First-principles data

compound  symmetry  theory  result
C2 N3 Ti5  #166  MACE-MPA-0 (machine-learned potential)  volume of the conventional unit cell (hexagonal axes, Z = 3) 293.4 Å³; volume per atom 9.780 Å³
As2 Be1 Ge1  #160  PET-MAD-S 1.6 (machine-learned potential)  conventional cell volume (hexagonal axes) 239.7 Å³; number of atoms in the cell 12
Ag3 Cl8 Rb2  #123  r²SCAN+rVV10  cell volume V 335.1 Å³; number of atoms in the cell 13; volume per atom 25.78 Å³
Be1 Mg1 S2  #31  r²SCAN+rVV10  unit cell volume (Z = 20) 1276 Å³
Ba2 Cs2 Sn1 Te1  #11  DFT-r2SCAN  volume of the conventional unit cell (12 atoms) 587.4 Å³
Ba1 Bi2 Mg2  #164  DFT (LDA)  unit cell volume (Z = 1) 162.5 Å³
In3 Sb1 Te2  #164  r²SCAN+rVV10  volume of the unit cell 173.2 Å³; number of formula units Z 1
cubic PbTiO3  #221  MACE-MPA-0+D3(BJ) (machine-learned potential)  conventional cell volume (5 atoms) 61.61 Å³
O2 Pb1 Se1 Ti1  #99  AM05  unit-cell volume 88.63 Å³; number of atoms in the cell 5
AgCuF6  P312  DFT (LDA)  unit-cell volume (8 atoms) 89.91 Å³; volume per atom 11.24 Å³
Ca3 Ni1 Zn2  #62  DFT-r2SCAN  unit cell volume (24 atoms) 600.7 Å³; volume per atom 25.03 Å³
Au2 Bi1 In1 Sn1  #12  DFT-PBEsol  cell volume V 491.6 Å³; number of atoms in the cell 20
Hf1 P2 Zn1  #156  DFT-HSE06  unit cell volume (4 atoms) 78.76 Å³
Cd3Hg2SeTe4  R3m  PET-OMAD-S (machine-learned potential)  cell volume (hexagonal axes) 994.7 Å³; number of atoms in the cell 30
NiBr2  P-3m1  rev-vdW-DF2  unit-cell volume (Z = 1) 69.57 Å³
Hg1 S1 Te4 Zn4  #82  DFT-HSE06  unit-cell volume 559.8 Å³; number of formula units Z 2
Cs1 Fe2 O4  #8  r²SCAN+U  cell volume V 510.2 Å³; number of atoms in the cell 28
Cu1 In3 K2 Se6  #15  AM05  unit-cell volume (Z = 8) 2844 Å³
Ge1 Ni2 Pd2 Si1  #99  DFT-HSE06  unit cell volume (6 atoms) 77.54 Å³
Ta3Ni5  P4/mmm  DFT-r2SCAN  unit-cell volume (8 atoms) 106.2 Å³; volume per atom 13.27 Å³
Pt2 Sn1 Ta1 Te8  #10  rev-vdW-DF2  volume of the unit cell (Z = 1) 333.6 Å³; volume per atom 27.80 Å³
ScAlGe  Cmcm  PET-MAD-S 1.6 (machine-learned potential)  unit cell volume (Z = 4) 214.5 Å³
Ag1 Al2 Fe1  #123  DFT-r2SCAN  cell volume 443.5 Å³; number of atoms in the cell 32
Co1 Hf3 Pd1 Si4  #8  DFT-r2SCAN  unit cell volume (18 atoms) 279.5 Å³